Compound; Symmetry; System; Theory; Remark; Magnetization M [Bohr magnetons per atom]
triclinic iron pyroborate (Fe2B2O5); P-1; -; vdW-DF2; in its own antiferromagnetic order; 0.00
Zr2Co3Al; P63/mmc; (10-10) surface, 4.4 Å film; DFT-HSE06; -; 0.98
orthorhombic Cr3Ti2O12; Pbcn; -; r2SCAN+U; -; 0.00
orthorhombic CuZnPu2O8; Cmmm; -; r2SCAN+U; -; 0.00
cubic TiCoCuZn; F-43m; -; DFT-r2SCAN; -; 0.00
hexagonal Ag2P3O9; P6_3/mcm; -; DFT-r2SCAN; -; 0.07
monoclinic Cs3Fe2I8; C2/m; -; r2SCAN+U+rVV10; -; 0.00
hexagonal Mn2AsSb(11-20) surface; P-6m2; 5.6 Å thick; DFT-PBEsol; -; 1.55
monoclinic Rb3Na2US6; C2/m; -; r2SCAN+rVV10; -; 0.08
orthorhombic CsNpBr4; Cmcm; -; r2SCAN+rVV10; -; 0.00
orthorhombic MgAu2; Pnma; -; r2SCAN+rVV10; -; 0.00
orthorhombic UNb3O10; Fddd; -; r2SCAN+U; -; 0.07
Ca2AcUO6; R3; -; r2SCAN+U; -; 0.10
Cs2AgPuI6; C2/m; -; r2SCAN+rVV10; -; 0.50
tetragonal BaFeSi4O10; P4/ncc; -; HSEsol; in its own antiferromagnetic order; 0.00
NaInCr4S8; F-43m; -; DFT-r2SCAN; -; 0.86
orthorhombic Sr3YScAs4; Cmc2_1; -; DFT-r2SCAN; -; 0.00
monoclinic Ba2AgUO6; C2/m; -; DFT-r2SCAN; -; 0.00
triclinic Gd6IrI10; P-1; -; r2SCAN+rVV10; -; 0.00
tetragonal V8O; P4_2/mnm; -; DFT-r2SCAN; -; 0.00
orthorhombic CuSc2GaO6; Ibca; -; r2SCAN+U; -; 0.00
monoclinic Rb3AgF6; P2_1/c; -; DFT-r2SCAN; -; 0.00
Ni12GaTe20Cl3; P-3m1; -; vdW-DF-cx; -; 0.00
MnSn4Te2Se3; Cm; -; DFT-HSE06; -; 0.50